Simulation summary

Ba2CuP2O8 [C2/m, monoclinic] by r²SCAN -> isochoric heat capacity (50 K) 52 J/(mol K), isochoric heat capacity (100 K) 114 J/(mol K), isochoric heat capacity (200 K) 185 J/(mol K), isochoric heat capacity (298 K) 228 J/(mol K), isochoric heat capacity (600 K) 286 J/(mol K), isochoric heat capacity (1000 K) 309 J/(mol K)
C4H14O6P2Sn [P21/c] by r²SCAN+rVV10 -> isochoric heat capacity (50 K) 76 J/(mol K), isochoric heat capacity (100 K) 154 J/(mol K), isochoric heat capacity (200 K) 235 J/(mol K), isochoric heat capacity (298 K) 294 J/(mol K), isochoric heat capacity (600 K) 432 J/(mol K), isochoric heat capacity (1000 K) 526 J/(mol K)
half-Heusler RuNbSb by r²SCAN -> isochoric heat capacity (50 K) 15.6 J/(mol K), isochoric heat capacity (100 K) 43.8 J/(mol K), isochoric heat capacity (200 K) 64.5 J/(mol K), isochoric heat capacity (298 K) 69.9 J/(mol K), isochoric heat capacity (600 K) 73.5 J/(mol K), isochoric heat capacity (1000 K) 74.4 J/(mol K)
CrIn3O6 [R-3, rhombohedral] by r²SCAN+U -> isochoric heat capacity (50 K) 25 J/(mol K), isochoric heat capacity (100 K) 73 J/(mol K), isochoric heat capacity (200 K) 152 J/(mol K), isochoric heat capacity (298 K) 193 J/(mol K), isochoric heat capacity (600 K) 233 J/(mol K), isochoric heat capacity (1000 K) 243 J/(mol K)
Al2Ca4Si2O11 [C2, monoclinic] by r²SCAN -> isochoric heat capacity (50 K) 34 J/(mol K), isochoric heat capacity (100 K) 125 J/(mol K), isochoric heat capacity (200 K) 260 J/(mol K), isochoric heat capacity (298 K) 336 J/(mol K), isochoric heat capacity (600 K) 426 J/(mol K), isochoric heat capacity (1000 K) 454 J/(mol K)
SmKHP3O10 [P-1, triclinic] by r²SCAN -> isochoric heat capacity (50 K) 51 J/(mol K), isochoric heat capacity (100 K) 115 J/(mol K), isochoric heat capacity (200 K) 197 J/(mol K), isochoric heat capacity (298 K) 250 J/(mol K), isochoric heat capacity (600 K) 333 J/(mol K), isochoric heat capacity (1000 K) 368 J/(mol K)
Al2Cs2As2O7 [Imm2, orthorhombic] by r²SCAN -> isochoric heat capacity (50 K) 79 J/(mol K), isochoric heat capacity (100 K) 133 J/(mol K), isochoric heat capacity (200 K) 200 J/(mol K), isochoric heat capacity (298 K) 243 J/(mol K), isochoric heat capacity (600 K) 296 J/(mol K), isochoric heat capacity (1000 K) 313 J/(mol K)
La6Mg22Al [Fm-3m] by r²SCAN -> isochoric heat capacity (50 K) 212 J/(mol K), isochoric heat capacity (100 K) 464 J/(mol K), isochoric heat capacity (200 K) 638 J/(mol K), isochoric heat capacity (298 K) 682 J/(mol K), isochoric heat capacity (600 K) 713 J/(mol K), isochoric heat capacity (1000 K) 719 J/(mol K)
AlMnGd3S7 [P6_3, hexagonal] by r²SCAN -> isochoric heat capacity (50 K) 73 J/(mol K), isochoric heat capacity (100 K) 163 J/(mol K), isochoric heat capacity (200 K) 245 J/(mol K), isochoric heat capacity (298 K) 271 J/(mol K), isochoric heat capacity (600 K) 292 J/(mol K), isochoric heat capacity (1000 K) 296 J/(mol K)
Zr2LaF11 [Ibam, orthorhombic] by r²SCAN -> isochoric heat capacity (50 K) 66 J/(mol K), isochoric heat capacity (100 K) 153 J/(mol K), isochoric heat capacity (200 K) 255 J/(mol K), isochoric heat capacity (298 K) 297 J/(mol K), isochoric heat capacity (600 K) 335 J/(mol K), isochoric heat capacity (1000 K) 343 J/(mol K)
BaSiS3 [C2/c, monoclinic] by r²SCAN+rVV10 -> isochoric heat capacity (50 K) 36.5 J/(mol K), isochoric heat capacity (100 K) 67.5 J/(mol K), isochoric heat capacity (200 K) 96.0 J/(mol K), isochoric heat capacity (298 K) 108.5 J/(mol K), isochoric heat capacity (600 K) 120.0 J/(mol K), isochoric heat capacity (1000 K) 123.0 J/(mol K)
C12H12CdCl2N2O2 [P-1, triclinic] by r²SCAN+rVV10 -> isochoric heat capacity (50 K) 71 J/(mol K), isochoric heat capacity (100 K) 146 J/(mol K), isochoric heat capacity (200 K) 226 J/(mol K), isochoric heat capacity (298 K) 298 J/(mol K), isochoric heat capacity (600 K) 487 J/(mol K), isochoric heat capacity (1000 K) 611 J/(mol K)